Calculated properties

Compound & Space group & Case & Theory & E$_{vac}$ − E$_{VBM}$ [eV] \\
\hline
Hf$_{7}$TiO$_{16}$(001) slab & P$\bar{1}$ & top layer 2 O, then HfTi, from the bulk band edges & DFT-HSE06 & 7.7 \\
BeCdGe$_{2}$P$_{4}$(001) slab & I$\bar{4}$ & top layer a half-occupied layer of P, then BeGe, from the bulk band edges & DFT-HSE06 & 5.9 \\